First-principles data

Formula	Space group	Case	Method	Result
YNbSi	P4/nmm	-	PBEsol	density of states within about 0.2 eV of the Fermi energy 1.029 states/eV per atom
InGaP2	P3m1	-2.25% uniaxial strain along [1-100]	GFN1-xTB (tight binding)	V/N 23.9 A^3/atom
IrAs3	Im-3	S on As's site, in the growth that favours it most	r2SCAN with HSE06 band edges	formation energy in the +1 charge state with the Fermi level at the valence band maximum 0.96 eV; formation energy in the 0 charge state with the Fermi level at the valence band maximum 0.94 eV; formation energy in the -1 charge state with the Fermi level at the valence band maximum 1.02 eV
Hf4NSe5	C2/m	-	r2SCAN	elastic tensor component C11 134 GPa; elastic tensor component C12 24.1 GPa; elastic tensor component C13 21.8 GPa; elastic tensor component C22 183 GPa; elastic tensor component C23 45.7 GPa; elastic tensor component C33 143 GPa
YFeB2	Pnma	-	r2SCAN	density of states at the Fermi level 0.27 per eV per atom
ScNi6P4	P-6m2	-	r2SCAN	average volume of scandium atoms by Bader partitioning 10.1 Å³; average volume of nickel atoms by Bader partitioning 10.3 Å³; average volume of phosphorus atoms by Bader partitioning 14.5 Å³
TiAuZn	P4mm	-	PBEsol	V/N 15.5 A^3/atom
Gd2Cu(SO4)2(TeO3)2	P-1	(010) facet, top layer O, then O and GdSO2Te, from the bulk band edges	r2SCAN	surface IP 6.83 eV